First-principles data

Formula	Symmetry	System	Method	Result
Sb₄ScBi₃Se₆Te₆	Pm	-	PET-OMAD-S+D3(BJ) (machine-learned potential)	energy of formation -0.39 eV/atom
YCo₂GaC	Cmcm	-	r²SCAN	elastic constant (C44) 53.9 GPa; elastic constant (C55) 101 GPa; elastic constant (C66) 68.3 GPa
Nb₄TaW	P2/m	-	GGA-PBEsol	density of states within about 0.4 eV of the Fermi level 1.161 states/eV per atom; highest zone-centre vibration of the computed cell 223.5 cm⁻¹; energy of mixing from Nb2W and Nb2Ta in the I4/mmm structure 6.001 meV/atom
ordered VBr₀.₅Cl₁.₅	C2/m	-	r2SCAN+U+rVV10	calculated band gap 3.10 eV
Cu₅Ge	Cmmm	-	HSE06	density of states within about 0.4 eV of the Fermi level 0.246 states/eV per atom
CuSc₂NpO₈	C2/m	-	r2SCAN+U	energy of formation -2.72 eV/atom
SrP6	Fddd	at 2 GPa	HSE06	calculated band gap 0.00 eV
C₁₆H₁₂FeN₈	C2/c	-	r2SCAN+rVV10 shifted to the HSE06 gap	calculated onset above band gap 0.02 eV; onset of direct absorption at 10 per μm 3.14 eV; direct absorption at 589 nm 0.00 per μm; efficiency of an ideal solar cell 0.5 μm thick by direct absorption 7.6 %
Ba(ClO₄)₂	Fddd	-	r²SCAN	elastic constant (C11) 72.4 GPa; elastic constant (C12) 25.9 GPa; elastic constant (C13) 23.8 GPa; elastic constant (C22) 77.5 GPa; elastic constant (C23) 25.7 GPa; elastic constant (C33) 63.2 GPa
Co₃PdNi₄	C2/m	biaxial ε∥ = -1%, (100) plane	SevenNet-0 (machine-learned potential)	volume 11.4 Å³/atom
TiNbAlN	P6̄m2	-	r²SCAN	bulk modulus 184 GPa
Y₃Al₄Sn₂	C2/m	-	r²SCAN	mean Bader basin volume (Y) 17.7 Å³; mean Bader basin volume (Al) 17.4 Å³; mean Bader basin volume (Sn) 37.9 Å³
Sc₆BiSb₂Se₃	C2/m	-	r²SCAN	elastic constant (C11) 165 GPa; elastic constant (C12) 30.9 GPa; elastic constant (C13) 32.1 GPa; elastic constant (C22) 129 GPa; elastic constant (C23) 62.3 GPa; elastic constant (C33) 133 GPa
Mg14ZnMnO16	Pmmm	-	r2SCAN+U	electron density of states mass 0.37 m_e; effective density of conduction states at 300 K 5.6e+18 per cm³; distance to the next conduction band of its spin 1.35 eV; hole mass 4.4 m_e; hole density of states mass 5.1 m_e; effective density of valence states at 300 K 2.9e+20 per cm³
ScO	Fm3̄m	-	PBEsol with the coupling to phonons	Sommerfeld coefficient γ 4.17 mJ/(mol K²)
NH4MnAs3S6	R3	-	r²SCAN	energy above hull 0.0 meV/atom; cohesive energy 3.30 eV/atom; density 2.96 g/cm³
Ni₂Ru₃Rh₆	P1̄	99Ru Mössbauer effect	r²SCAN	mean isomer shift against Ru metal 0.00 mm/s
In5Ga3N8	Pm	neutral In vacancy (site 2 of 5), 32-atom cell	r2SCAN+D3(BJ)-ATM	calculated widest gap near the Fermi level 0.431 eV; calculated gap between filled and empty levels 0.431 eV
K₃AgZr₂Se₆	C2/m	-	r2SCAN+rVV10	distance to the next valence band 0.15 eV
Y₆B	Pmma	-	r²SCAN	density 4.42 g/cm³; energy above competing phases 21 meV/atom; cohesive energy 4.53 eV/atom; states at Fermi level 0.76 per eV per atom
Na₄PuMo₄O₁₆	I4₁/a	-	r²SCAN	bulk over shear modulus 2.34; longitudinal sound speed 4.11 km/s; transverse sound speed 2.15 km/s; mean sound speed 2.40 km/s; Debye temperature 290 K; minimum lattice thermal conductivity 0.77 W/(m K)
Nb4AlSb2	I4/mcm	-	r²SCAN	states at the Fermi level 0.29 per eV per atom
CaIr₂As₂	I4/mmm	-	PET-MAD-S 1.6 (machine-learned potential)	lowest optical phonon at the zone centre (negative if imaginary) 98.17 cm⁻¹
BaAsF₅	P1̄	-	r2SCAN shifted to the HSE06 gap	onset of direct absorption at 1 per μm 7.10 eV; calculated onset above band gap 0.12 eV; onset of direct absorption at 10 per μm 7.10 eV; direct absorption at 589 nm 0.00 per μm; efficiency of an ideal solar cell 0.5 μm thick by direct absorption 0.0 %